First-principles data

N12 run on Co₃ZnTe₄O₁₂ (P1̄, No. 2) (remark: not the ground state) finished: net magnetic moment per f.u. = 9.0 μB
r2SCAN+U run on WSrLiF₈ (I4̄, No. 82) finished: net magnetic moment per f.u. = 1.00 μB
r²SCAN run on PtLi (P6̄m2, No. 187) finished: net magnetic moment per f.u. = 0.00 μB
r2SCAN+rVV10 run on YSc6NCl12 (R-3) finished: net magnetic moment per f.u. = 0.00 μB
r²SCAN run on Ti₃ScB₆C (R3m, No. 160) finished: net magnetic moment per f.u. = 0.00 μB
r²SCAN run on Fe₆ZrGe₄ (R3̄m, No. 166) finished: net magnetic moment per f.u. = 0.00 μB
r²SCAN run on Rh₃SmGe₂ (Imma, No. 74) (remark: 4f moments left out) finished: net magnetic moment per f.u. = 0.00 μB
r2SCAN+U run on Y₇TiGeW₇O₃₂ (P1, No. 1) (remark: the magnetic order is undecided) finished: net magnetic moment per f.u. = 7.00 μB
GGA-PBEsol run on SnNiRhMn (F4̄3m, No. 216) finished: net magnetic moment per f.u. = 4.19 μB
r2SCAN+rVV10 run on Sn₃Zn₁₁Ge₄Sb₂Te₁₀ (P3m1, No. 156) finished: net magnetic moment per f.u. = 0.00 μB
r²SCAN run on In₂TiHf₃C₂ (P3m1, No. 156) finished: net magnetic moment per f.u. = 0.00 μB
r2SCAN+U run on CuCr4O12 (C2) finished: net magnetic moment per f.u. = 1.00 μB
SCAN run on BiMnSe₂I (C2/m, No. 12) (remark: other calculations of this phase find no net moment) finished: net magnetic moment per f.u. = 5.0 μB
r2SCAN+rVV10 run on Zr₂As₂O₁₂S (Pc, No. 7) finished: net magnetic moment per f.u. = 0.00 μB
r²SCAN run on ThCoC (P42/mmc) finished: net magnetic moment per f.u. = 0.00 μB
r2SCAN+rVV10 run on Na₈HfS₆O₂₄ (P3̄, No. 147) finished: net magnetic moment per f.u. = 0.00 μB
LDA run on Pd₅Co (Cmmm, No. 65) finished: net magnetic moment per f.u. = 3.48 μB
GGA-PBEsol run on Ni₂Ir₃FeSi₃ (P3m1, No. 156) (remark: another spin order may be lower) finished: net magnetic moment per f.u. = 1.96 μB
r²SCAN run on Zr₇Ba₂O₁₆ (P3̄1c, No. 163) finished: net magnetic moment per f.u. = 0.00 μB
r²SCAN run on RuCu₅O₄ (Pmmm, No. 47) (remark: the magnetic order is undecided) finished: net magnetic moment per f.u. = 0.00 μB
r²SCAN run on Zn₂Cu₂Ti (Immm, No. 71) finished: net magnetic moment per f.u. = 0.00 μB
r²SCAN run on fluorpyromorphite (Pb₅P₃O₁₂F) finished: net magnetic moment per f.u. = 0.00 μB
r²SCAN run on Al₃Zr₇HfY (Amm2, No. 38) finished: net magnetic moment per f.u. = 0.00 μB
r²SCAN run on Li₂Na₂K₂Te₅ (Imm2, No. 44) finished: net magnetic moment per f.u. = 0.00 μB